Simulation summary

[r2SCAN+rVV10] defect chalcopyrite cadmium gallium sulfide [I4̄, No. 82]: unit-cell volume = 313.2 Å³, number of atoms in the cell = 14, volume per atom = 22.37 Å³
[DFT-HSE06] AuAs₃O₈ [C2/m, No. 12]: unit cell volume (24 atoms) = 361.3 Å³
[DFT-HSE06] Ga₄In₃SbAs₆ [Cm, No. 8]: unit cell volume = 728.3 Å³, number of atoms in the cell = 28, volume per atom = 26.01 Å³
[r2SCAN+D4] BiHSe₂O₆ [Cc, No. 9]: unit cell volume (40 atoms) = 574.8 Å³
[DFT-PBEsol] FeB-type CuY: conventional cell volume (8 atoms) = 165.8 Å³
[DFT-r2SCAN] NiCoRuV [Pmmm, No. 47] (remark: doubtful): unit-cell volume (Z = 1) = 47.70 Å³
[r2SCAN+rVV10] Y2VTe5 [Cmcm]: unit cell volume = 944.0 Å³, number of formula units Z = 4, volume per atom = 29.50 Å³
[DFT-r2SCAN] Co4Cu [R-3m]: unit cell volume (hexagonal axes) = 163.8 Å³, number of formula units Z = 3
[DFT-PBEsol] GaNiSrGe₂ [I4mm, No. 107]: volume of the unit cell = 186.4 Å³, number of atoms in the cell = 10, volume per atom = 18.64 Å³
[DFT-PBEsol] IrTa [Pm3̄m, No. 221]: unit cell volume (Z = 1) = 32.05 Å³
[DFT-PBEsol] W₂Ta₃ [I4/mmm, No. 139]: cell volume (Z = 2) = 167.4 Å³
[DFT-r2SCAN] β-cristobalite silicon(IV) oxide [I4̄2d, No. 122]: volume of the unit cell = 180.3 Å³, number of atoms in the cell = 12, volume per atom = 15.03 Å³
[r2SCAN0] InYBa₂Te₅ [Cmc2₁, No. 36]: unit cell volume = 1331 Å³, number of formula units Z = 4
[DFT-r2SCAN] ilmenite-type magnesium metasilicate: volume of the conventional unit cell (hexagonal axes, Z = 6) = 262.3 Å³
[DFT-r2SCAN] Hf3Ti3BTe2 [P-62m]: unit cell volume (Z = 1) = 162.1 Å³
[rev-vdW-DF2] LiBS₂ (lithium metathioborate) [P3m1, No. 156]: unit cell volume = 60.32 Å³, number of formula units Z = 1, volume per atom = 15.08 Å³